r2SCAN+U run on K₃Ag₂CrF₉ (space group P3̄m1, No. 164) finished: electrons per atom (filled shells, F 2p) = 5.7, band centre from the Fermi level (filled shells, F 2p) = -4.45 eV
r2SCAN+rVV10 run on Tc2O3Br4 (space group C2/m) finished: electrons per atom (filled shells, Tc 4d) = 4.9, band centre from the Fermi level (filled shells, Tc 4d) = -4.28 eV, electrons per atom (filled shells, O 2p) = 4.7, band centre from the Fermi level (filled shells, O 2p) = -5.16 eV, electrons per atom (filled shells, Br 4p) = 5.2, band centre from the Fermi level (filled shells, Br 4p) = -2.66 eV
r2SCAN meta-GGA run on La3Ru2Cu2Ge4 (space group Immm) finished: electrons per atom (filled shells, La 5d) = 2.1, band centre from the Fermi level (filled shells, La 5d) = -2.39 eV, electrons per atom (filled shells, La 4f) = 0.2, band centre from the Fermi level (filled shells, La 4f) = -1.75 eV, electrons per atom (filled shells, Ru 4d) = 7.4, band centre from the Fermi level (filled shells, Ru 4d) = -2.20 eV
r2SCAN+rVV10 run on NiSbSe₄ (space group P2/m, No. 10) finished: electrons per atom (filled shells, Ni 3d) = 8.6, band centre from the Fermi level (filled shells, Ni 3d) = -2.84 eV, electrons per atom (filled shells, Sb 5s) = 1.6, band centre from the Fermi level (filled shells, Sb 5s) = -10.15 eV, electrons per atom (filled shells, Sb 5p) = 2.6, electrons per atom (filled shells, Se 4p) = 4.4
r2SCAN meta-GGA run on Ca₁₉In₈N₇ (space group Fm3̄m, No. 225) finished: electrons per atom (filled shells, In 5s) = 1.4, band centre from the Fermi level (filled shells, In 5s) = -5.42 eV, electrons per atom (filled shells, In 5p) = 2.9, band centre from the Fermi level (filled shells, In 5p) = -1.92 eV, electrons per atom (filled shells, N 2p) = 4.9, band centre from the Fermi level (filled shells, N 2p) = -2.33 eV
r2SCAN+rVV10 run on alpha-Mg3Bi2 (space group P-3m1) finished: electrons per atom (filled shells, Bi 6s) = 1.9, band centre from the valence band top (filled shells, Bi 6s) = -11.01 eV, electrons per atom (filled shells, Bi 6p) = 4.9, band centre from the valence band top (filled shells, Bi 6p) = -2.50 eV
r2SCAN+rVV10 run on C3H10N2O2 (space group Pna21) finished: electrons per atom (filled shells, N 2p) = 3.7, band centre from the valence band top (filled shells, N 2p) = -5.60 eV
r2SCAN meta-GGA run on YPtAl₄Ge₂ (space group R3̄m, No. 166) finished: electrons per atom (filled shells, Y 4d) = 2.0, band centre from the Fermi level (filled shells, Y 4d) = -2.93 eV, electrons per atom (filled shells, Pt 5d) = 9.0, band centre from the Fermi level (filled shells, Pt 5d) = -4.84 eV, electrons per atom (filled shells, Al 3p) = 2.0, band centre from the Fermi level (filled shells, Al 3p) = -4.27 eV
r2SCAN+U run on CoMoF6 (space group R-3) finished: electrons per atom (filled shells, Co 3d) = 7.1, band centre from the valence band top (filled shells, Co 3d) = -2.62 eV, electrons per atom (filled shells, Mo 4d) = 3.4, band centre from the valence band top (filled shells, Mo 4d) = -4.01 eV, electrons per atom (filled shells, F 2p) = 5.6, band centre from the valence band top (filled shells, F 2p) = -4.62 eV
r2SCAN meta-GGA run on EuIrAl₄Si₂ (space group P4/mmm, No. 123) finished: electrons per atom (filled shells, Eu 5d) = 1.9, band centre from the Fermi level (filled shells, Eu 5d) = -3.76 eV, electrons per atom (filled shells, Eu 4f) = 6.8, band centre from the Fermi level (filled shells, Eu 4f) = -0.56 eV, electrons per atom (filled shells, Ir 5d) = 8.3, band centre from the Fermi level (filled shells, Ir 5d) = -3.56 eV
r2SCAN meta-GGA run on SrY₂Zn₃ (space group P4/mmm, No. 123) finished: electrons per atom (filled shells, Y 4d) = 2.6, band centre from the Fermi level (filled shells, Y 4d) = -1.66 eV, electrons per atom (filled shells, Zn 3d) = 10, band centre from the Fermi level (filled shells, Zn 3d) = -7.19 eV
r2SCAN meta-GGA run on Ca₂Rh₄ZnAs₃ (space group P4̄m2, No. 115) finished: electrons per atom (filled shells, As 4p) = 3.8, band centre from the Fermi level (filled shells, As 4p) = -4.36 eV